Computed values

LDA run on triclinic C₂₂H₁₂Se₄ (P1̄) finished: unit-cell volume (76 atoms) = 810.3 Å³
LDA run on orthorhombic InGa₃PSb₂As (Pmm2) finished: unit cell volume = 204.3 Å³, number of formula units Z = 1
LAK run on cubic TaNiSi (F4̄3m) finished: unit cell volume = 183.7 Å³, number of formula units Z = 4
SCAN run on L10 TiGa (P4/mmm) finished: unit-cell volume = 30.74 Å³, number of atoms in the cell = 2, volume per atom = 15.37 Å³
HSE run on monoclinic Cd₂ZnS₂Te (Cm) finished: unit-cell volume = 316.1 Å³, number of formula units Z = 2, volume per atom = 26.34 Å³
r²SCAN run on tetragonal TlLaTiO₄ (P4/nmm) finished: unit cell volume (Z = 2) = 219.4 Å³, volume per atom = 15.67 Å³
PET-OMat-S (machine-learned potential) run on AlB2-type LuB₂ (P6/mmm) finished: cell volume V (Z = 1) = 33.82 Å³
PET-OMAD-S (machine-learned potential) run on orthorhombic HfZr₅C₂P₂ (Amm2) finished: unit-cell volume = 321.5 Å³, number of atoms in the cell = 20, volume per atom = 16.07 Å³
r2SCAN+rVV10 run on rhombohedral KLa₃GeS₃ (R3m) finished: volume of the conventional unit cell (hexagonal axes) = 686.4 Å³, number of formula units Z = 3
PET-OMAD-S (machine-learned potential) run on rhombohedral Ca₂AsI (R3̄m) finished: volume of the conventional unit cell (hexagonal axes) = 357.4 Å³, number of formula units Z = 3
r²SCAN run on orthorhombic Ba₂₅PbF₅₄ (Imm2) finished: volume of the conventional unit cell = 3189 Å³, number of formula units Z = 2
r2SCAN+SOC run on orthorhombic TaWAu₈ (Cmmm) finished: conventional cell volume = 341.9 Å³, number of atoms in the cell = 20
r²SCAN run on rhombohedral Sn₅V₆O₂₄ (R3) finished: unit cell volume (hexagonal axes, 105 atoms) = 1685 Å³
r²SCAN run on NaLaZnWO6 (C2/m) finished: volume of the unit cell (Z = 4) = 484.4 Å³
vdW-DF3-opt1 run on orthorhombic K₄Au₄Se₂TeS (Imm2) (remark: doubtful: it relaxed to a cell whose proportions differ from the given one's by over 8%) finished: volume of the unit cell = 690.5 Å³, number of atoms in the cell = 24, volume per atom = 28.77 Å³
LDA run on rhombohedral CsIO₃ (R3m) finished: volume of the conventional unit cell (hexagonal axes) = 271.4 Å³, number of formula units Z = 3
BEEF-vdW run on Ba2Sn3PbO6 (P1) finished: volume of the unit cell (Z = 1) = 270.7 Å³
r2SCAN+rVV10 run on orthorhombic BaBS₃ (Pnnm) finished: volume of the unit cell = 566.6 Å³, number of formula units Z = 4
HSE run on orthorhombic KLi₂As (Pmmn) finished: cell volume = 186.3 Å³, number of formula units Z = 2
mBEEF run on C15 LaFe2 (Fd-3m) finished: volume of the conventional unit cell (Z = 8) = 416.9 Å³
r²SCAN run on orthorhombic ordered Cs₀.₅Na₀.₅F (Pna2₁) finished: cell volume V (16 atoms) = 370.6 Å³
HSE run on Ta3VO8 (I-42m) finished: conventional cell volume (24 atoms) = 246.6 Å³
TM run on MgAl2SeS3 (Cm) finished: volume of the conventional unit cell = 309.4 Å³, number of atoms in the cell = 14
GGA-PBEsol run on D03 Fe3Ga (Fm-3m) finished: cell volume (16 atoms) = 182.0 Å³
LDA run on cubic Ba₄Fe (Pm3̄m) (remark: doubtful) finished: unit cell volume (5 atoms) = 190.5 Å³
r2SCAN+rVV10 run on Zr5Sb3As (P63/mcm) finished: unit cell volume = 379.8 Å³, number of formula units Z = 2
r²SCAN run on CaRhNiSi2 (I-4m2) finished: unit cell volume (10 atoms) = 158.4 Å³
rev-vdW-DF2 run on WZrTe4 (Cmm2) finished: unit cell volume = 333.4 Å³, number of atoms in the cell = 12
r²SCAN run on monoclinic Gd₃Bi₃Cd₂TeO₁₃ (C2/m) finished: unit-cell volume = 1555 Å³, number of atoms in the cell = 88
GGA-PBEsol run on orthorhombic BaFe₂S₃ (Cmcm) finished: unit cell volume = 455.2 Å³, number of atoms in the cell = 24
PET-OMAD-S+D3(BJ) (machine-learned potential) run on rhombohedral Cd₇S₄Se₃ (R3m) finished: unit cell volume (hexagonal axes) = 1065 Å³, number of atoms in the cell = 42, volume per atom = 25.36 Å³
SCAN run on hexagonal Li₆Nb₇O₁₄ (P6₃/m) finished: cell volume = 535.1 Å³, number of formula units Z = 2